{"formula": "IrMgNi2O6", "sg": "R3, #146", "case": "evaluated at temperature T = 300 K", "xc": "r2SCAN+U", "frequency below which heat is carried (50%) [cm-1]": 69, "frequency below which heat is carried (90%) [cm-1]": 125}
{"formula": "zinc-blende GaP", "sg": "F-43m, #216", "case": "evaluated at temperature T = 600 K", "xc": "DFT (r2SCAN)", "frequency below which heat is carried (50%) [cm-1]": 71, "frequency below which heat is carried (90%) [cm-1]": 121}
{"formula": "γ-GeSe", "sg": "P63mc", "case": "at 600 K", "xc": "r2SCAN+rVV10", "frequency below which heat is carried (50%) [cm-1]": 51, "frequency below which heat is carried (90%) [cm-1]": 102}
{"formula": "La3YV4O16", "sg": "C222", "case": "at 600 K", "xc": "DFT (r2SCAN)", "frequency below which heat is carried (50%) [cm-1]": 60, "frequency below which heat is carried (90%) [cm-1]": 173}
{"formula": "MgO3Zr", "sg": "R-3, #148", "case": "evaluated at temperature T = 600 K", "xc": "DFT (r2SCAN)", "frequency below which heat is carried (50%) [cm-1]": 73, "frequency below which heat is carried (90%) [cm-1]": 257}
{"formula": "LaAlTe2", "sg": "Pm", "case": "at 300 K", "xc": "r2SCAN+rVV10", "frequency below which heat is carried (50%) [cm-1]": 55, "frequency below which heat is carried (90%) [cm-1]": 109}
{"formula": "DyAgTe2", "sg": "P-421m", "case": "at 300 K", "xc": "r2SCAN+rVV10", "frequency below which heat is carried (50%) [cm-1]": 23, "frequency below which heat is carried (90%) [cm-1]": 77}
{"formula": "CdI2-type Br2Co", "case": "evaluated at temperature T = 300 K", "xc": "r2SCAN+U+rVV10", "frequency below which heat is carried (50%) [cm-1]": 57, "frequency below which heat is carried (90%) [cm-1]": 115}
{"formula": "CaLaNiFeO6", "sg": "Pc", "case": "at 600 K", "xc": "r2SCAN+U", "frequency below which heat is carried (50%) [cm-1]": 57, "frequency below which heat is carried (90%) [cm-1]": 384}
{"formula": "alpha-O2Pt", "sg": "P-3m1, #164", "case": "evaluated at temperature T = 600 K", "xc": "r2SCAN+rVV10", "frequency below which heat is carried (50%) [cm-1]": 143, "frequency below which heat is carried (90%) [cm-1]": 217}
{"formula": "O2Sc", "sg": "C2/m, #12", "case": "evaluated at temperature T = 300 K", "xc": "DFT (r2SCAN)", "frequency below which heat is carried (50%) [cm-1]": 148, "frequency below which heat is carried (90%) [cm-1]": 313}
{"formula": "tarbuttite (HO5PZn2)", "case": "evaluated at temperature T = 300 K", "xc": "DFT (r2SCAN)", "frequency below which heat is carried (50%) [cm-1]": 46, "frequency below which heat is carried (90%) [cm-1]": 142}
{"formula": "BeCdSn2As4", "sg": "I-42m", "case": "at 600 K", "xc": "r2SCAN+rVV10", "frequency below which heat is carried (50%) [cm-1]": 35, "frequency below which heat is carried (90%) [cm-1]": 88}
{"formula": "CaMnO6Te", "sg": "P312, #149", "case": "evaluated at temperature T = 300 K", "xc": "r2SCAN+U", "frequency below which heat is carried (50%) [cm-1]": 92, "frequency below which heat is carried (90%) [cm-1]": 187}
{"formula": "CrIrO6Y", "sg": "P-31c, #163", "case": "evaluated at temperature T = 300 K", "xc": "r2SCAN+U", "frequency below which heat is carried (50%) [cm-1]": 66, "frequency below which heat is carried (90%) [cm-1]": 153}
{"formula": "B3Ga2Li2O9Rb", "sg": "P2/c, #13", "case": "evaluated at temperature T = 600 K", "xc": "DFT (r2SCAN)", "frequency below which heat is carried (90%) [cm-1]": 250}